Simulation summary

crystal	space group	functional	result
coloradoite (HgTe)	-	PBE+D4	cell volume 280.6 Å³; number of atoms in the cell 8
CsFeZrO₄	No. 44	PBE+U	cell volume 623.0 Å³; number of formula units Z 4